{"formula": "Ca3Al2 glass", "xc": "DFT (r2SCAN)", "remark": "a learned potential made the glass", "density d [g/cm3]": 1.87}
{"formula": "V3PdCu", "sg": "I4mm, tetragonal", "xc": "DFT (r2SCAN)", "D(E) averaged from about 0.2 eV below to about 0.2 eV above E_F [states/eV per atom]": 0.823}
{"formula": "BaMgFe4O8", "sg": "P-31m", "xc": "hybrid DFT (HSE06)", "computed smallest direct band-gap energy E_g,dir [eV]": 4.81, "ρ_calc [g/cm3]": 4.83, "formation energy with respect to competing phases [meV per atom]": 24}
{"formula": "Rb2VCl3F", "sg": "Immm, orthorhombic", "case": "(100) surface plane, 8.4 Å thick film", "xc": "DFT (r2SCAN)", "remark": "not the ground state", "surface energy [J/m²]": 0.34}
{"formula": "ordered Cd0.25Zn0.75Se", "sg": "P-4m2, tetragonal", "xc": "r2SCAN+rVV10 and r2SCAN", "Fröhlich α (electrons)": 0.375, "polaron binding energy for electrons [meV]": 11, "electron polaron mass [m_e]": 0.12, "Frohlich coupling strength for holes": 0.802, "binding energy of the hole polaron [meV]": 23, "hole effective mass including the polaron correction [m_e]": 0.62}
{"formula": "Cu3Au-type VPt3", "case": "substitutional W impurity at the Pt site, 1 in every 24 substituted", "xc": "SOGGA", "D(E) averaged from about 0.4 eV below to about 0.4 eV above E_F [states/eV per atom]": 1.072, "spin polarization near the Fermi level [%]": 54.23, "maximum spin magnetic moment on a single atom [Bohr magnetons]": 1.450}
{"formula": "As2Te2Se", "sg": "P21/c, monoclinic", "case": "temperature: 600, bands: hse06, carriers: electrons, doping: 19", "xc": "AMSET without the carriers' screening of phonons (r2SCAN's bands fitted to HSE06's, with spin-orbit coupling)", "AMSET-calculated n-type mobility at 600 K along the axis with the second-highest mobility [cm²/Vs]": 36, "POP share of the total electron scattering rate at 600 K (pure crystal) [%]": 92, "electron POP scattering rate at 600 K (undoped crystal) [per ps]": 67.5, "μ_e (n = 10¹⁹ cm⁻³, 600 K, AMSET) [cm²/Vs]": 39, "σ (AMSET, n_e = 10¹⁹ cm⁻³, T = 600 K) [S/cm]": 63, "Seebeck coefficient calculated with AMSET at 600 K and an electron concentration of 10¹⁹ cm⁻³ [μV/K]": -387}
{"formula": "Cu3Au3Ta2Te8", "sg": "R3m", "case": "temperature: 600, bands: hse06, doping: 19", "xc": "Boltzmann transport with scattering in proportion to the density of states (r2SCAN's bands fitted to HSE06's, with spin-orbit coupling)", "Seebeck coefficient α at 600 K for 10¹⁹ cm⁻³ electron doping with relaxation time τ ∝ 1/DOS [μV/K]": -461, "p-type Seebeck coefficient S (10¹⁹ cm⁻³, 600 K, DOS-proportional scattering) [μV/K]": 273}
{"formula": "La2InSi2", "sg": "C2/m, monoclinic", "xc": "DFT (PBEsol)", "heat of formation [eV/atom]": -0.61}
{"formula": "RuO4", "sg": "P-43n", "experiment": "RuO4 (brown): density 3.29 g/cm³", "xc": "r2SCAN+rVV10", "ρ_calc [g/cm3]": 3.82, "formation energy with respect to competing phases [meV per atom]": 88, "E_coh per atom [eV/atom]": 4.30}
{"formula": "ScMn2Pt9", "sg": "P4/mmm, tetragonal", "xc": "DFT (r2SCAN)", "total magnetic moment per atom [Bohr magnetons per atom]": 0.75}
{"formula": "C15 LaRu2", "xc": "DFT (PBE)", "total magnetic moment per atom [Bohr magnetons per atom]": 0.00}
{"formula": "Na2Pd3Si", "sg": "R-3m, rhombohedral", "xc": "DFT (r2SCAN)", "V_zz at the Na nucleus [×10²¹ V/m²]": 0.25, "asymmetry parameter of the electric field gradient at Na": 0.00, "magnitude of C_Q(Na) [MHz]": 0.623, "Na NQR frequency ν_NQR (highest line) [MHz]": 0.312, "V_zz at the Pd nucleus [×10²¹ V/m²]": -11.4, "asymmetry parameter of the electric field gradient at Pd": 0.52}
{"formula": "KB3O5", "sg": "P21/c", "xc": "DFT (r2SCAN)", "E_coh [eV/atom]": 6.29}
{"formula": "PbCu2F6", "sg": "C2/m, monoclinic", "xc": "r2SCAN+U", "ΔE_hull [meV per atom]": 26, "ρ_calc [g/cm3]": 5.71, "E_form (SOC) [eV/atom]": -2.049}
{"formula": "Zr3Ru", "sg": "P4/mmm, tetragonal", "xc": "DFT (r2SCAN)", "shear modulus [GPa]": 59, "elastic modulus [GPa]": 152}